[CHGNet 0.3.0 (machine-learned potential)] Ti2HfMoC4 (C2/m, monoclinic): volume of the unit cell = 172.4 Å³, number of atoms in the cell = 16
[SevenNet-0 (machine-learned potential)] NaLiHg (P-6m2): unit cell volume (Z = 1) = 73.75 Å³, volume per atom = 24.59 Å³
[SevenNet-0 (machine-learned potential)] ZnGeO3 (Cm): cell volume V = 229.6 Å³, number of atoms in the cell = 20
[r2SCAN+D3(BJ)] orthorhombic SiS2 (Ibam, orthorhombic): unit cell volume = 289.7 Å³, number of formula units Z = 4
[r2SCAN+rVV10] Sm5Bi4Te (I4/m, tetragonal): cell volume = 646.8 Å³, number of formula units Z = 2, volume per atom = 32.34 Å³
[MACE-MPA-0 (machine-learned potential)] Hg3P2 (P4_2/nmc, tetragonal): conventional cell volume (40 atoms) = 1023 Å³
[r2SCAN] MgCr5TeSe7 (R3m, rhombohedral): unit cell volume (hexagonal axes, 42 atoms) = 935.7 Å³, volume per atom = 22.28 Å³
[TPSS] SrZnPF (P4/nmm, tetragonal): unit cell volume (Z = 2) = 146.4 Å³
[r2SCAN+rVV10] Sc3In2Te6 (C2/m, monoclinic): volume of the unit cell = 677.6 Å³, number of formula units Z = 2, volume per atom = 30.80 Å³
[PBEsol] PrPdSn (P-62m, hexagonal): cell volume V = 199.4 Å³, number of atoms in the cell = 9
[PET-MAD-S 1.6 (machine-learned potential)] Al5Zn (P-6m2): unit cell volume = 94.91 Å³, number of formula units Z = 1, volume per atom = 15.82 Å³
[PBEsol] RbLiGeF6 (P312, trigonal): unit cell volume (9 atoms) = 140.1 Å³
[AM05] Fe2SiO4 (Pnma): unit-cell volume (Z = 4) = 289.8 Å³
[r2SCAN+rVV10] Y4C4I3Br (Cm, monoclinic): cell volume V (24 atoms) = 570.5 Å³
[r2SCAN] Ti4O5 (I4/m, tetragonal): cell volume (18 atoms) = 180.2 Å³
[r2SCAN+U] NiCoSnF6 (P312, trigonal): cell volume V = 125.6 Å³, number of atoms in the cell = 9